Formula  Space group  Functional  Remark  Result  experiment
AuAlSiO4  R3c  r²SCAN  -  ρ 4.18 g/cm^3; E_hull (compound itself excluded from the hull) 233 meV per atom; E_coh per atom 5.56 eV atom⁻¹  -
Ca2FeWO6  Fm-3m  r²SCAN  -  ρ 5.803 g/cm^3; mean NN distance 2.092 Å; cell parameter a 7.808 Å; mean bond length between the Ca site and its 12 nearest neighbours 2.761 Å  -
LuTaSe4  C2/c  r²SCAN  -  ρ 7.671 g/cm^3; mean NN distance 2.555 Å; cell parameter a 8.103 Å; unit-cell edge length b 14.05 Å; unit cell dimension c 6.376 Å; conventional unit cell angle β 126.8 degrees  -
CuSiO  P1  r²SCAN  -  ρ 4.31 g/cm^3; E_hull (compound itself excluded from the hull) 86 meV per atom; E_coh per atom 5.26 eV atom⁻¹; DOS(EF) 0.13 per eV per atom  -
V12FeGe3  Pmmm  r²SCAN  -  ρ 7.03 g/cm^3  -
MnNi3Cu3  I4mm  PBEsol  -  ρ 9.066 g/cm^3; mean NN distance 2.465 Å; cell parameter a 2.494 Å; unit cell dimension c 24.84 Å; mean bond length between the Mn site and its 12 nearest neighbours 2.542 Å  -
Y2O3-B2O3-SiO2 glass (29 mol% Y2O3 and 23.7 mol% B2O3, balance SiO2)  -  r2SCAN+rVV10  a learned potential made the glass  mass density 3.562 g/cm^3; Young's modulus 77.6 GPa; average cation coordination number 4.78; mean nearest-neighbour bond distance 1.957 Å; per-atom formation energy -3.21 eV atom⁻¹  -
Cs4LiInSn3  P-1  r²SCAN  -  ρ 4.18 g/cm^3; E_hull (compound itself excluded from the hull) -14 meV per atom; E_coh per atom 2.20 eV atom⁻¹  -
BeB2O4  I-42d  r²SCAN  -  ρ 3.42 g/cm^3; E_hull (compound itself excluded from the hull) 124 meV per atom; E_coh per atom 6.52 eV atom⁻¹  -
amorphous Sn38Ga33Zn29 oxide  -  r2SCAN+rVV10  a learned potential made the glass  mass density 6.003 g/cm^3; Young's modulus 116.563 GPa; average cation coordination number 5.068; mean nearest-neighbour bond distance 2.000 Å; per-atom formation energy -1.792 eV atom⁻¹  -
TaInSeCl4  C2  r²SCAN  -  ρ 4.234 g/cm^3; mean NN distance 2.456 Å; cell parameter a 11.50 Å; unit-cell edge length b 5.862 Å; unit cell dimension c 6.738 Å; conventional unit cell angle β 116.9 degrees  -
B26Fe68Zr6 glass  -  r²SCAN  a learned potential made the glass  mass density 7.150 g/cm^3; per-atom formation energy -0.036 eV atom⁻¹  -
Pd6AuIn2  C2/m  r²SCAN  elastically unstable  ρ 12.1 g/cm^3  -
BiInO4  P21/c  r²SCAN  -  ρ 8.01 g/cm^3; E_hull (compound itself excluded from the hull) 23 meV per atom; E_coh per atom 3.98 eV atom⁻¹  -
YIn2GaO6  P-6m2  r²SCAN  -  ρ 6.136 g/cm^3; mean NN distance 2.077 Å; cell parameter a 3.514 Å; unit cell dimension c 12.26 Å; mean bond length between the Y site and its 5 nearest neighbours 2.134 Å  -
PdTe2  P-3m1  rev-vdW-DF2  -  ρ 8.10 g/cm^3; E_hull (compound itself excluded from the hull) -48 meV per atom; DOS(EF) 0.50 per eV per atom  density 8.29 g/cm³ (CdI2 type, polycrystal)
Mg2SbN3  Imm2  r²SCAN  -  ρ 4.35 g/cm^3; E_hull (compound itself excluded from the hull) 46 meV per atom; E_coh per atom 3.88 eV atom⁻¹  -
TiW2C3  P6_3/mmc  r²SCAN  -  ρ 12.26 g/cm^3; E_hull (compound itself excluded from the hull) -9 meV per atom; E_coh per atom 7.72 eV atom⁻¹; DOS(EF) 0.13 per eV per atom  -
amorphous Al64Na26Si10 oxide  -  r2SCAN+rVV10  a learned potential made the glass  mass density 2.75 g/cm^3  -
Co86Zr14 glass  -  r²SCAN  a learned potential made the glass; some cells are partly ordered  mass density 8.49 g/cm^3  -
Zr4Co4ZnAg  C2/m  r²SCAN  -  ρ 8.045 g/cm^3; mean NN distance 2.451 Å; cell parameter a 8.479 Å; unit-cell edge length b 5.222 Å; unit cell dimension c 8.277 Å; conventional unit cell angle β 119.3 degrees  -
Mn3GaVSe8  R3m  r²SCAN  -  ρ 5.25 g/cm^3  -
B26Cr18Fe56 glass  -  r²SCAN  a learned potential made the glass  mass density 7.016 g/cm^3; average CN 12.085; mean nearest-neighbour bond distance 2.447 Å; per-atom formation energy 0.069 eV atom⁻¹  -
monticellite (CaMgSiO4)  Pnma  r²SCAN  -  ρ 3.07 g/cm^3; E_hull (compound itself excluded from the hull) -14 meV per atom; E_coh per atom 6.04 eV atom⁻¹  density 3.046 g/cm³ (monticellite, 298 K)